1. tetragonal HfZrPd6 [P4/mmm]: PET-OMat-S (machine-learned potential) unit cell volume 259.1 Å³, number of formula units Z 2